Computed values

Compound, Symmetry, Case, Method, Remark, Result
CoNiB, Fmmm, -, r2SCAN with spin–orbit coupling, -, Ni orbital moment for magnetization along the b axis 0.008 μ_B; local orbital moment on Ni for spin quantisation along the c axis 0.005 μ_B
alpha-Y2NCl3, -, -, DSH, -, calculated largest energy gap near the Fermi level 5.993 eV; calculated occupied-unoccupied gap 5.993 eV
Hg3ZnS4 (mercury zinc sulfide), #38, Imm2 order, BEEF-vdW, doubtful: it includes the strain energy of another functional's geometry, E_f -0.22 eV/atom
Ag3Pb2Cl7 (silver lead chloride), #36, -, r2SCAN+rVV10, -, V/N 24.4 Å³ per atom